When orthorhombic Sr2Fe4CP3 (Amm2) is calculated with r²SCAN, the convex hull distance ΔE_hull is 110 meV atom⁻¹, the E_coh is 4.55 eV/atom, the D(EF) is 0.32 per eV per atom, the γ_band is 7.6 mJ/(mol K²) and the ρ_calc is 5.07 g/cc.
We ran r²SCAN on orthorhombic BaPtZn3 (Cmcm) and found that its convex hull distance ΔE_hull is 37 meV atom⁻¹, its E_coh is 2.91 eV/atom, its D(EF) is 0.43 per eV per atom, its γ_band is 5.10 mJ/(mol K²), its ρ_calc is 7.90 g/cc and its spin-orbit-corrected formation energy per atom is -0.471 eV/atom.
When orthorhombic BaPt3As (Cmcm) is calculated with r²SCAN, the convex hull distance ΔE_hull is 65 meV atom⁻¹, the E_coh is 5.11 eV/atom, the D(EF) is 0.49 per eV per atom, the γ_band is 5.75 mJ/(mol K²), the ρ_calc is 12.99 g/cc and the spin-orbit-corrected formation energy per atom is -0.679 eV/atom.
When BaCa2Ga (P4/mmm) is calculated with r²SCAN, the convex hull distance ΔE_hull is 85 meV atom⁻¹, the E_coh is 2.48 eV/atom, the D(EF) is 0.67 per eV per atom, the γ_band is 6.32 mJ/(mol K²) and the ρ_calc is 3.19 g/cc.